DFT results

According to r²SCAN, strontium indate (Pnma, orthorhombic) has a formation energy per atom of -2.2 eV per atom. At the r2SCAN+rVV10 with independent particles and HSE06's gap, at long wavelengths level, KInBr2 (R-3m) shows a static birefringence Δn (IPA) of 0.013 and a n(0) (IPA) of 1.95.